Calculated properties

| Compound | Symmetry | Functional | Result |
|---|---|---|---|
| orthorhombic CuLa2Mg3 | Pmm2 | PET-OMAD-S (machine-learned potential) | unit cell volume 148.9 Å³; number of atoms in the cell 6; volume per atom 24.82 Å³ |
| rhombohedral Ge3Si6C | R3m | GFN1-xTB (tight binding) | unit cell volume (hexagonal axes, Z = 3) 610.3 Å³; volume per atom 20.34 Å³ |
| monoclinic Ni5Pd3 | Pm | DFT-PBEsol | unit cell volume 97.64 Å³; number of atoms in the cell 8 |
| trigonal Ga3InP3Sb | P3m1 | DFT (r2SCAN) | unit cell volume (8 atoms) 189.4 Å³ |
| KCl | - | r²SCAN+D3 | unit cell volume 242.8 Å³; number of atoms in the cell 8 |
| VCrN2 | P4/mmm | SevenNet-l3i5 (machine-learned potential) | unit cell volume (Z = 1) 35.23 Å³; volume per atom 8.807 Å³ |
| monoclinic Mo2WSe3Te3 | Cm | PET-OMat-S+D3(BJ) (machine-learned potential) | unit cell volume 398.6 Å³; number of atoms in the cell 18 |
| monoclinic CaSrCs2Br6 | C2/m | optB86b-vdW | unit cell volume 729.4 Å³; number of formula units Z 2; volume per atom 36.47 Å³ |
| triclinic HfGa2ZnS6 | P-1 | r²SCAN+rVV10 | unit cell volume 838.8 Å³; number of atoms in the cell 40 |
| orthorhombic Cu3Ir | Pmm2 | BLYP | unit cell volume 54.43 Å³; number of formula units Z 1; volume per atom 13.61 Å³ |
| GdGaGe | P-6m2 | DFT-PBE | unit cell volume 64.10 Å³; number of atoms in the cell 3 |
| rhombohedral SnInPd4Mn2 | R-3m | DFT (r2SCAN) | unit cell volume (hexagonal axes, 24 atoms) 390.2 Å³ |